{"formula": "Ba₃AsN", "sg": "P6₃/mmc, no. 194", "xc": "r2SCAN+rVV10", "volume of the conventional unit cell (Z = 2) [Å³]": 298.0}
{"formula": "Cu₃BS₄", "sg": "P4̄3m, no. 215", "xc": "r²SCAN", "volume of the conventional unit cell (Z = 1) [Å³]": 125.4}
{"formula": "6H-ZnS", "sg": "P6₃mc, no. 186", "xc": "PBEsol", "volume of the conventional unit cell [Å³]": 230.9, "number of formula units Z": 6}
{"formula": "Rh₆SrAs₄", "sg": "P6̄m2, no. 187", "xc": "r²SCAN", "volume of the conventional unit cell [Å³]": 174.2, "number of formula units Z": 1, "volume per atom [Å³]": 15.84}
{"formula": "PX-phase TiPbO₃", "xc": "r2SCAN+rVV10", "volume of the conventional unit cell [Å³]": 576.8, "number of formula units Z": 8, "volume per atom [Å³]": 14.42}
{"formula": "Fe₈NiLi₁₆B₇O₃₂", "sg": "C2, no. 5", "xc": "HSE06", "volume of the conventional unit cell (Z = 2) [Å³]": 1226}
{"formula": "CdCu₂SiTe₃S", "sg": "Pc, no. 7", "xc": "PBEsol", "volume of the conventional unit cell [Å³]": 399.4, "number of formula units Z": 2}
{"formula": "Al₃TiZr₄", "sg": "Fmmm, no. 69", "xc": "r²SCAN", "volume of the conventional unit cell (Z = 4) [Å³]": 628.9, "volume per atom [Å³]": 19.65}
{"formula": "Sc2MnIr3", "sg": "P63/mmc", "xc": "r²SCAN", "volume of the conventional unit cell [Å³]": 195.0, "number of atoms in the cell": 12}
{"formula": "Ni₅Fe₇", "sg": "Cmmm, no. 65", "xc": "r²SCAN", "volume of the conventional unit cell (Z = 2) [Å³]": 274.1}
{"formula": "Sc4CoAu2Ga", "sg": "R-3m", "xc": "SG4", "volume of the conventional unit cell (hexagonal axes) [Å³]": 427.9, "number of atoms in the cell": 24, "volume per atom [Å³]": 17.83}
{"formula": "Hf₂CN", "sg": "P3̄m1, no. 164", "xc": "PET-MAD-S 1.6 (machine-learned potential)", "volume of the conventional unit cell (Z = 1) [Å³]": 48.11}